First-principles data

r2SCAN+rVV10 gives (H3O)BF4 (P-1) a mean H Bader volume of 1.2 Å^3, a mean B Bader volume of 1.0 Å^3, a mean O Bader volume of 16.1 Å^3 and a mean F Bader volume of 14.1 Å^3.

r2SCAN predicts that tetragonal HfIrPtZn (I-4m2, #119) has a mean Hf Bader volume of 11.6 Å^3, a mean Ir Bader volume of 20.0 Å^3, a mean Pt Bader volume of 19.7 Å^3 and a mean Zn Bader volume of 11.3 Å^3.

r2SCAN predicts that monoclinic magnesium sesquicarbide (C2/m, #12) has a mean Mg Bader volume of 5.3 Å^3 and a mean C Bader volume of 14.5 Å^3.

r2SCAN gives MgNiGa (Imma) a mean Mg Bader volume of 5.9 Å^3, a mean Ni Bader volume of 18.1 Å^3 and a mean Ga Bader volume of 19.2 Å^3.

r2SCAN+rVV10 gives triclinic C16H11NO3 (P-1, #2) a mean C Bader volume of 9.6 Å^3, a mean H Bader volume of 5.5 Å^3, a mean O Bader volume of 17.0 Å^3 and a mean N Bader volume of 13.3 Å^3.

r2SCAN predicts that Sm2Cr2Fe15 (R-3m) has a mean Sm Bader volume of 17.4 Å^3, a mean Cr Bader volume of 11.9 Å^3 and a mean Fe Bader volume of 13.7 Å^3.

r2SCAN predicts that Ca3Ir3Si8 (F-43m) has a mean Ca Bader volume of 13.3 Å^3, a mean Ir Bader volume of 23.5 Å^3 and a mean Si Bader volume of 16.7 Å^3.

r2SCAN+U+rVV10 gives triclinic RbMnSn2I8 (P-1, #2) a mean Rb Bader volume of 30.0 Å^3, a mean Mn Bader volume of 13.7 Å^3, a mean Sn Bader volume of 28.9 Å^3 and a mean I Bader volume of 46.7 Å^3.

r2SCAN+U gives orthorhombic zinc manganite (Fddd, #70) a mean Zn Bader volume of 10.8 Å^3, a mean Mn Bader volume of 7.9 Å^3 and a mean O Bader volume of 12.3 Å^3.

r2SCAN+rVV10 gives C9H7FO2S (P-1) a mean C Bader volume of 11.1 Å^3, a mean H Bader volume of 5.7 Å^3, a mean O Bader volume of 18.8 Å^3, a mean S Bader volume of 6.8 Å^3 and a mean F Bader volume of 15.1 Å^3.

r2SCAN+rVV10 gives monoclinic C8H10BrN3O2 (Cc, #9) a mean C Bader volume of 8.5 Å^3, a mean H Bader volume of 4.3 Å^3, a mean O Bader volume of 18.0 Å^3, a mean N Bader volume of 14.1 Å^3 and a mean Br Bader volume of 39.7 Å^3.

r2SCAN predicts that tetragonal Mg4RhGa (I4/mcm, #140) has a mean Mg Bader volume of 9.1 Å^3, a mean Rh Bader volume of 42.3 Å^3 and a mean Ga Bader volume of 36.6 Å^3.

r2SCAN gives orthorhombic Pd4Au5 (Immm, #71) a mean Pd Bader volume of 15.2 Å^3 and a mean Au Bader volume of 17.2 Å^3.

r2SCAN predicts that tetragonal LaNi2Zn9 (I4_1/amd, #141) has a mean La Bader volume of 22.0 Å^3, a mean Ni Bader volume of 14.0 Å^3 and a mean Zn Bader volume of 14.5 Å^3.

r2SCAN predicts that tetragonal HfZr2Fe3 (P4/mmm, #123) has a mean Hf Bader volume of 14.2 Å^3, a mean Zr Bader volume of 14.2 Å^3 and a mean Fe Bader volume of 17.6 Å^3.

r2SCAN predicts that TaAgAu4 (P4/mmm) has a mean Ta Bader volume of 14.1 Å^3, a mean Ag Bader volume of 15.7 Å^3 and a mean Au Bader volume of 18.7 Å^3.

r2SCAN gives tetragonal Y2MnZnC (P4/mmm, #123) a mean Y Bader volume of 16.2 Å^3, a mean Mn Bader volume of 18.1 Å^3, a mean Zn Bader volume of 29.5 Å^3 and a mean C Bader volume of 15.6 Å^3.

r2SCAN gives KLu(SO4)2 (R-3) a mean K Bader volume of 20.4 Å^3, a mean Lu Bader volume of 12.0 Å^3, a mean S Bader volume of 3.5 Å^3 and a mean O Bader volume of 16.3 Å^3.

r2SCAN predicts that β-hafnium oxide phosphate has a mean Hf Bader volume of 9.8 Å^3, a mean P Bader volume of 2.8 Å^3 and a mean O Bader volume of 15.6 Å^3.

r2SCAN+rVV10 predicts that triclinic I4Cl (P1, #1) has a mean I Bader volume of 41.9 Å^3 and a mean Cl Bader volume of 33.6 Å^3.

r2SCAN gives orthorhombic PbLuCuSe3 (Cmcm, #63) a mean Pb Bader volume of 24.6 Å^3, a mean Lu Bader volume of 14.3 Å^3, a mean Cu Bader volume of 13.9 Å^3 and a mean Se Bader volume of 29.5 Å^3.

r2SCAN gives tetragonal LaMg2H7 (P4_12_12, #92) a mean La Bader volume of 19.6 Å^3, a mean Mg Bader volume of 5.5 Å^3 and a mean H Bader volume of 9.3 Å^3.

r2SCAN gives rhombohedral RbCu4P2 (R-3m, #166) a mean Rb Bader volume of 26.9 Å^3, a mean Cu Bader volume of 12.7 Å^3 and a mean P Bader volume of 21.6 Å^3.

r2SCAN gives rhombohedral MgIn12Sn6 (R-3, #148) a mean Mg Bader volume of 7.5 Å^3, a mean In Bader volume of 27.1 Å^3 and a mean Sn Bader volume of 31.1 Å^3.

r2SCAN+rVV10 gives C4N5S3 (P-1) a mean C Bader volume of 6.9 Å^3, a mean N Bader volume of 15.1 Å^3 and a mean S Bader volume of 19.4 Å^3.

r2SCAN gives trigonal AcCoIO6 (P312, #149) a mean Co Bader volume of 9.2 Å^3, a mean Ac Bader volume of 22.8 Å^3, a mean I Bader volume of 8.5 Å^3 and a mean O Bader volume of 14.6 Å^3.

r2SCAN gives V13Rh3 (Amm2) a mean V Bader volume of 12.0 Å^3 and a mean Rh Bader volume of 18.6 Å^3.

r2SCAN gives orthorhombic Fe3Ni4Zn (Pmmm, #47) a mean Fe Bader volume of 10.7 Å^3, a mean Ni Bader volume of 11.9 Å^3 and a mean Zn Bader volume of 11.2 Å^3.

r2SCAN+rVV10 predicts that NaSnBrCl2 (P21/m) has a mean Na Bader volume of 10.2 Å^3, a mean Sn Bader volume of 23.8 Å^3, a mean Br Bader volume of 43.4 Å^3 and a mean Cl Bader volume of 30.0 Å^3.

r2SCAN gives orthorhombic Fe14ZnGa (Cmmm, #65) a mean Fe Bader volume of 11.8 Å^3, a mean Zn Bader volume of 12.1 Å^3 and a mean Ga Bader volume of 13.2 Å^3.

r2SCAN predicts that Rb3NiO2 (P41212) has a mean Rb Bader volume of 27.0 Å^3, a mean Ni Bader volume of 26.2 Å^3 and a mean O Bader volume of 18.1 Å^3.

r2SCAN gives tetragonal CaRh2SiP (I4mm, #107) a mean Ca Bader volume of 12.4 Å^3, a mean Rh Bader volume of 18.2 Å^3, a mean Si Bader volume of 13.4 Å^3 and a mean P Bader volume of 18.1 Å^3.